Simulation summary

According to PBE, Sr2HfZrO6 (I4/m) has a unit cell volume of 281.6 Å³ and a number of formula units Z of 2.